Calculated properties

| Formula | Symmetry | Theory | Remark | Result |
|---|---|---|---|---|
| Ta2Be17 | R-3m | r2SCAN | - | elastic constant (C11) 374 GPa; elastic constant (C12) 44.9 GPa; elastic constant (C13) 27.1 GPa; elastic constant (C33) 391 GPa; elastic constant (C44) 166 GPa; elastic constant (C14) -9.7 GPa |
| C$_6$H$_6$Au$_2$N$_4$Sn | C2/c | r2SCAN+rVV10 | - | elastic constant (C44) 2.7 GPa; elastic constant (C55) 18.2 GPa; elastic constant (C66) 10.2 GPa; elastic constant (C15) 23.2 GPa; elastic constant (C25) 2.1 GPa; elastic constant (C35) 23.3 GPa |
| GaPO$_3$S | P1 | r2SCAN | - | elastic constant (C45) 4.0 GPa; elastic constant (C46) -1.3 GPa; elastic constant (C56) 7.4 GPa |
| spinel cobalt manganite | - | r2SCAN+U | - | elastic constant (C11) 297 GPa; elastic constant (C12) 90.0 GPa; elastic constant (C13) 114 GPa; elastic constant (C33) 187 GPa; elastic constant (C44) 65.3 GPa; elastic constant (C66) 34.2 GPa |
| yttrium scandium indium telluride (Y$_2$ScIn$_3$Te$_6$) | C2/m | r2SCAN+rVV10 | - | elastic constant (C46) 13.2 GPa |
| Ni$_5$Pt$_4$Cu intermetallic | C2/m | r2SCAN | - | elastic constant (C44) 123 GPa; elastic constant (C55) 67.0 GPa; elastic constant (C66) 111 GPa; elastic constant (C15) 20.3 GPa; elastic constant (C25) 4.8 GPa; elastic constant (C35) -32.4 GPa |
| ScPt$_2$ intermetallic | I4$_1$/amd | r2SCAN | - | elastic constant (C11) 282 GPa; elastic constant (C12) 156 GPa; elastic constant (C13) 137 GPa; elastic constant (C33) 271 GPa; elastic constant (C44) 86.7 GPa; elastic constant (C66) 115 GPa |
| BaPt$_3$AuGa intermetallic | P$\bar{6}$m2 | r2SCAN | - | elastic constant (C11) 169 GPa; elastic constant (C12) 86.6 GPa; elastic constant (C13) 112 GPa; elastic constant (C33) 253 GPa; elastic constant (C44) 33.3 GPa |
| zirconium cobalt nitride (Zr$_8$Co$_2$N) | C2/m | r2SCAN | - | elastic constant (C11) 185 GPa; elastic constant (C12) 60.6 GPa; elastic constant (C13) 77.4 GPa; elastic constant (C22) 218 GPa; elastic constant (C23) 87.7 GPa; elastic constant (C33) 173 GPa |
| Nb$_8$PdSi$_2$Sb$_4$ | I$\bar{4}$2m | r2SCAN | - | elastic constant (C11) 255 GPa; elastic constant (C12) 111 GPa; elastic constant (C13) 98.0 GPa; elastic constant (C33) 312 GPa; elastic constant (C44) 71.3 GPa; elastic constant (C66) 82.4 GPa |
| lutetium iron germanide (LuFe$_4$Ge$_2$) | Pnnm | r2SCAN | - | elastic constant (C44) 53.1 GPa; elastic constant (C55) 102 GPa; elastic constant (C66) 77.9 GPa |
| cobalt chromium telluride (CoCrTe$_4$) | P2/m | r2SCAN+rVV10 | - | elastic constant (C11) 46.6 GPa; elastic constant (C12) 30.8 GPa; elastic constant (C13) 33.5 GPa; elastic constant (C22) 105 GPa; elastic constant (C23) 32.9 GPa; elastic constant (C33) 87.2 GPa |
| BaSrSb2 | P-62m | r2SCAN+rVV10 | - | elastic constant (C11) 54.9 GPa; elastic constant (C12) 26.1 GPa; elastic constant (C13) 21.8 GPa; elastic constant (C33) 54.4 GPa; elastic constant (C44) 22.5 GPa |
| Sr3Mg6In5 | Immm | r2SCAN | - | elastic constant (C11) 83.1 GPa; elastic constant (C12) 32.7 GPa; elastic constant (C13) 9.9 GPa; elastic constant (C22) 42.5 GPa; elastic constant (C23) 28.2 GPa; elastic constant (C33) 71.7 GPa |
| chalcopyrite BeSnN$_2$ | - | r2SCAN | - | elastic constant (C11) 254 GPa; elastic constant (C12) 133 GPa; elastic constant (C13) 123 GPa; elastic constant (C33) 257 GPa; elastic constant (C44) 136 GPa; elastic constant (C66) 138 GPa |
| La$_4$Ni$_3$Zn intermetallic | Pmm2 | r2SCAN | - | elastic constant (C11) 69.0 GPa; elastic constant (C12) 36.9 GPa; elastic constant (C13) 47.5 GPa; elastic constant (C22) 78.1 GPa; elastic constant (C23) 47.3 GPa; elastic constant (C33) 50.7 GPa |
| Fe2PtO | C2 | r2SCAN | - | elastic constant (C46) 4.5 GPa |
| La$_6$Sn$_2$SbSe$_3$ | C2/m | r2SCAN+rVV10 | - | elastic constant (C44) 60.4 GPa; elastic constant (C55) 26.0 GPa; elastic constant (C66) 25.3 GPa; elastic constant (C15) 17.7 GPa; elastic constant (C25) -8.0 GPa; elastic constant (C35) -5.9 GPa |
| vanadium chromium boride (VCrB$_4$) | Immm | r2SCAN | - | elastic constant (C11) 641 GPa; elastic constant (C12) 101 GPa; elastic constant (C13) 118 GPa; elastic constant (C22) 642 GPa; elastic constant (C23) 77.7 GPa; elastic constant (C33) 329 GPa |
| scandium palladium silicide (Sc$_2$PdSi) | P2$_1$/m | r2SCAN | - | elastic constant (C11) 184 GPa; elastic constant (C12) 81.4 GPa; elastic constant (C13) 60.5 GPa; elastic constant (C22) 179 GPa; elastic constant (C23) 82.3 GPa; elastic constant (C33) 131 GPa |
| ZrP2Se6 | P42/m | r2SCAN+rVV10 | - | elastic constant (C16) -2.4 GPa |
| Cu$_2$SiTe$_3$ | Cc | r2SCAN+rVV10 and r2SCAN | - | elastic constant (C44) 24.3 GPa; elastic constant (C55) 23.7 GPa; elastic constant (C66) 32.8 GPa; elastic constant (C15) 9.7 GPa; elastic constant (C25) -9.6 GPa; elastic constant (C35) 0.2 GPa |
| magnesium manganese gallium oxide (MgMnGa$_2$O$_6$) | R3 | r2SCAN+U and HSE06 | - | elastic constant (C15) 0.1 GPa |
| C$_{22}$H$_{22}$CoN$_8$O$_6$S$_2$ | P$\bar{1}$ | r2SCAN+rVV10 | - | elastic constant (C44) 10.2 GPa; elastic constant (C55) 8.6 GPa; elastic constant (C66) 5.3 GPa; elastic constant (C14) 1.2 GPa; elastic constant (C15) 7.1 GPa; elastic constant (C16) -2.8 GPa |
| uranium cobalt boride (U$_2$Co$_{21}$B$_6$) | Fm$\bar{3}$m | r2SCAN | - | elastic constant (C11) 352 GPa; elastic constant (C12) 177 GPa; elastic constant (C44) 87.9 GPa |
| copper manganese scandium selenide (CuMnScSe$_3$) | P2$_1$/m | r2SCAN | elastically unstable | elastic constant (C46) 8.8 GPa |
| RbCa(CO$_3$)F (rubidium calcium carbonate fluoride) | P$\bar{6}$2m | r2SCAN | - | elastic constant (C11) 104 GPa; elastic constant (C12) 44.8 GPa; elastic constant (C13) 22.9 GPa; elastic constant (C33) 109 GPa; elastic constant (C44) 16.2 GPa |
| barium nickel palladium nitride (Ba$_2$NiPdN) | P4/mmm | r2SCAN | - | elastic constant (C11) 109 GPa; elastic constant (C12) 34.0 GPa; elastic constant (C13) 26.2 GPa; elastic constant (C33) 214 GPa; elastic constant (C44) 15.6 GPa; elastic constant (C66) 26.0 GPa |
| V$_2$NiGa intermetallic | Immm | r2SCAN | - | elastic constant (C11) 183 GPa; elastic constant (C12) 146 GPa; elastic constant (C13) 126 GPa; elastic constant (C22) 207 GPa; elastic constant (C23) 79.6 GPa; elastic constant (C33) 294 GPa |
| LaZn3Si2 | C2/m | r2SCAN | - | elastic constant (C46) -11.9 GPa |
| MgIrIn$_2$ intermetallic | Cmcm | r2SCAN | - | elastic constant (C44) 28.6 GPa; elastic constant (C55) 62.3 GPa; elastic constant (C66) 39.3 GPa |
| Ca$_2$Sc$_2$Ge$_2$O | I4/mmm | r2SCAN | - | elastic constant (C11) 165 GPa; elastic constant (C12) 52.2 GPa; elastic constant (C13) 30.7 GPa; elastic constant (C33) 120 GPa; elastic constant (C44) 45.3 GPa; elastic constant (C66) 78.9 GPa |